DFT results

r2SCAN+rVV10 gives CaCo (R-3m) a distance to the convex hull of 114 meV atom⁻¹, an atomization energy per atom of 3.49 eV atom⁻¹, a total DOS at the Fermi energy of 0.50 per eV per atom, a γ_band of 2.38 mJ/(mol K²) and a theoretical density of 3.32 g/cc.
r²SCAN gives MnFe2Co3 (P4/mmm) a distance to the convex hull of 2 meV atom⁻¹, an atomization energy per atom of 4.68 eV atom⁻¹, a total DOS at the Fermi energy of 0.15 per eV per atom, a γ_band of 2.04 mJ/(mol K²) and a theoretical density of 8.25 g/cc.
r²SCAN gives DyCo2B2 (I4/mmm) a constant-volume heat capacity at 50 K of 16.0 J/(mol K), a constant-volume heat capacity at 100 K of 42.0 J/(mol K), a constant-volume heat capacity at 200 K of 77.5 J/(mol K), a constant-volume heat capacity at 298 K of 96.5 J/(mol K), a constant-volume heat capacity at 600 K of 116.0 J/(mol K) and a constant-volume heat capacity at 1000 K of 121.5 J/(mol K).
r²SCAN gives Y4Sc3 (R-3) a distance to the convex hull of 111 meV atom⁻¹, an atomization energy per atom of 3.97 eV atom⁻¹, a total DOS at the Fermi energy of 1.26 per eV per atom, a γ_band of 20.79 mJ/(mol K²) and a theoretical density of 3.93 g/cc.
r²SCAN predicts that ScTi2Zn2 (C2/m) has a distance to the convex hull of 58 meV atom⁻¹, an atomization energy per atom of 3.48 eV atom⁻¹, a total DOS at the Fermi energy of 0.47 per eV per atom, a γ_band of 5.55 mJ/(mol K²) and a theoretical density of 5.33 g/cc.
PBEsol+DMFT gives Zr2WTiTe8 (C2/m) a γ_el of 20.05 mJ/(mol K²).
r²SCAN gives GdOsIrSi2 (I-4m2) a distance to the convex hull of 0.0 meV atom⁻¹, an atomization energy per atom of 6.70 eV atom⁻¹, a total DOS at the Fermi energy of 0.31 per eV per atom, a γ_band of 3.60 mJ/(mol K²), a theoretical density of 11.83 g/cc and a heat of formation with spin-orbit effects included of -0.967 eV atom⁻¹.
In experiments on MoB2 (phase not stated), the Sommerfeld coefficient is 3.39 mJ/(mol K²). PBEsol+DMFT gives alpha-MoB2 (P6/mmm) a γ_el of 4.131 mJ/(mol K²).
a learned potential, quasi-harmonic to first order, at constant pressure, without any electrons' part, on a structure that the potential relaxed and DFT didn't gives ordered Hf0.2Zr0.8C (I4/m) a constant-pressure heat capacity at room temperature from a machine-learning potential of 37.6 J/(mol K).
r²SCAN gives ordered Zr0.5Ti0.5Rh (Cmcm) a distance to the convex hull of 0.0 meV atom⁻¹, an atomization energy per atom of 6.19 eV atom⁻¹, a total DOS at the Fermi energy of 0.49 per eV per atom, a γ_band of 2.32 mJ/(mol K²) and a theoretical density of 8.69 g/cc.
PBEsol+DMFT predicts that Co3PtNi3 (P6_3/m) has a γ_el of 127.75 mJ/(mol K²).
PBEsol+DMFT gives Ti6C (P-31m) (lattice fixed to that of Sc6C) a γ_el of 29.302 mJ/(mol K²).
r²SCAN predicts that NbV2Rh (P42/mmc) has a distance to the convex hull of 77 meV atom⁻¹, an atomization energy per atom of 5.58 eV atom⁻¹, a total DOS at the Fermi energy of 0.61 per eV per atom, a γ_band of 5.76 mJ/(mol K²) and a theoretical density of 8.41 g/cc.
harmonic phonons (r2SCAN+U, with PBEsol+U's Born charges) gives SrMn2O3 (Immm) a high-to-low edge ratio of the lowest vibrational band gap in r2SCAN with a Hubbard U correction (1 if no gap exists) of 1.06, a r2SCAN+U ZPE of 48.7 meV atom⁻¹, a r2SCAN+U vibrational entropy S_vib at 298 K of 149.4 J/(mol K) and a harmonic lattice specific heat at T = 298 K at the r²SCAN+U level of 128.4 J/(mol K).
PBEsol+DMFT gives TiNiAl4 (Amm2) a γ_el of 9.036 mJ/(mol K²).
PBEsol+DMFT gives Fe2Co2Al3Si (P4/mmm) (+2% [001] uniaxial strain, lateral dimensions fixed) a γ_el of 31.544 mJ/(mol K²).
r2SCAN+rVV10 predicts that Sc5GeBi4 (I4/m) has a distance to the convex hull of 60 meV atom⁻¹, an atomization energy per atom of 4.35 eV atom⁻¹, a total DOS at the Fermi energy of 0.22 per eV per atom, a γ_band of 5.3 mJ/(mol K²), a theoretical density of 7.36 g/cc and a heat of formation with spin-orbit effects included of -0.814 eV atom⁻¹.
r²SCAN predicts that CaAg5Zn2 (Immm) has a distance to the convex hull of 76 meV atom⁻¹, an atomization energy per atom of 2.52 eV atom⁻¹, a total DOS at the Fermi energy of 0.33 per eV per atom, a γ_band of 6.24 mJ/(mol K²) and a theoretical density of 7.66 g/cc.
r²SCAN gives Y3MgAu3In2 (Amm2) a distance to the convex hull of 0.0 meV atom⁻¹, an atomization energy per atom of 4.08 eV atom⁻¹, a total DOS at the Fermi energy of 0.50 per eV per atom, a γ_band of 10.62 mJ/(mol K²), a theoretical density of 9.03 g/cc and a heat of formation with spin-orbit effects included of -0.867 eV atom⁻¹.
r²SCAN gives Ti4Pd3Cu2 (C2/m) a distance to the convex hull of 88 meV atom⁻¹, an atomization energy per atom of 4.68 eV atom⁻¹, a total DOS at the Fermi energy of 0.65 per eV per atom, a γ_band of 13.77 mJ/(mol K²) and a theoretical density of 7.95 g/cc.
r²SCAN gives LaFe2Si (R-3m) a distance to the convex hull of 155 meV atom⁻¹, an atomization energy per atom of 4.73 eV atom⁻¹, a total DOS at the Fermi energy of 0.45 per eV per atom, a γ_band of 4.24 mJ/(mol K²) and a theoretical density of 6.13 g/cc.
r²SCAN gives Na3CrNp3S8 (R-3m) a distance to the convex hull of 47 meV atom⁻¹, an atomization energy per atom of 4.61 eV atom⁻¹, a total DOS at the Fermi energy of 0.18 per eV per atom, a γ_band of 6.3 mJ/(mol K²), a theoretical density of 5.05 g/cc and a heat of formation with spin-orbit effects included of -1.694 eV atom⁻¹.
r²SCAN predicts that CrIr2Zn2 (I4/mmm) has a distance to the convex hull of 46 meV atom⁻¹, an atomization energy per atom of 4.37 eV atom⁻¹, a total DOS at the Fermi energy of 0.31 per eV per atom, a γ_band of 3.60 mJ/(mol K²), a theoretical density of 13.91 g/cc and a heat of formation with spin-orbit effects included of -0.225 eV atom⁻¹.
r²SCAN gives Ag5AuF2 (I4/mmm) a distance to the convex hull of 28 meV atom⁻¹, an atomization energy per atom of 3.07 eV atom⁻¹, a total DOS at the Fermi energy of 0.16 per eV per atom, a γ_band of 2.96 mJ/(mol K²), a theoretical density of 10.54 g/cc and a heat of formation with spin-orbit effects included of -0.625 eV atom⁻¹.
r²SCAN predicts that CrMn2Rh9 (P4/mmm) has a distance to the convex hull of 5 meV atom⁻¹, an atomization energy per atom of 5.11 eV atom⁻¹, a total DOS at the Fermi energy of 0.91 per eV per atom, a γ_band of 25.7 mJ/(mol K²) and a theoretical density of 11.03 g/cc.
r²SCAN predicts that CaPdPt2O6 (Cmmm) has a constant-volume heat capacity at 50 K of 23 J/(mol K), a constant-volume heat capacity at 100 K of 67 J/(mol K), a constant-volume heat capacity at 200 K of 139 J/(mol K), a constant-volume heat capacity at 298 K of 183 J/(mol K), a constant-volume heat capacity at 600 K of 229 J/(mol K) and a constant-volume heat capacity at 1000 K of 242 J/(mol K).
r²SCAN predicts that Ta4NbGe3 (I4/mcm) has a distance to the convex hull of 29 meV atom⁻¹, an atomization energy per atom of 6.65 eV atom⁻¹, a total DOS at the Fermi energy of 0.42 per eV per atom, a γ_band of 8.00 mJ/(mol K²), a theoretical density of 13.03 g/cc and a heat of formation with spin-orbit effects included of -0.428 eV atom⁻¹.
r²SCAN predicts that Gd3AsS2 (P-3m1) has a distance to the convex hull of 6 meV atom⁻¹, an atomization energy per atom of 5.58 eV atom⁻¹, a total DOS at the Fermi energy of 0.38 per eV per atom, a γ_band of 5.40 mJ/(mol K²) and a theoretical density of 7.33 g/cc.
r²SCAN predicts that NbVSn (I4mm) has a distance to the convex hull of 87 meV atom⁻¹, an atomization energy per atom of 4.89 eV atom⁻¹, a total DOS at the Fermi energy of 0.43 per eV per atom, a γ_band of 3.03 mJ/(mol K²), a theoretical density of 8.27 g/cc and a heat of formation with spin-orbit effects included of -0.103 eV atom⁻¹.
r²SCAN gives Sc5Mg2Rh2Au (P4/mbm) a distance to the convex hull of 62 meV atom⁻¹, an atomization energy per atom of 4.38 eV atom⁻¹, a total DOS at the Fermi energy of 0.89 per eV per atom, a γ_band of 20.9 mJ/(mol K²), a theoretical density of 5.37 g/cc and a heat of formation with spin-orbit effects included of -0.600 eV atom⁻¹.
r2SCAN, harmonic, at constant volume predicts that Ca2Al5F19 (C2/m) has a r2SCAN harmonic phonon heat capacity at 298 K of 499 J/(mol K).
r2SCAN+rVV10 gives 96.4ZrO2-3.6Y2O3 glass (mol%) (remark: a learned potential made the glass) a vibrational entropy S_vib at room temperature of 2.26 k_B per atom and a zero-point energy of 67.7 meV atom⁻¹.